{"formula": "Li2CdB2", "sg": "P-6m2", "xc": "r2SCAN meta-GGA", "cell volume [Å³]": 65.05, "number of formula units Z": 1}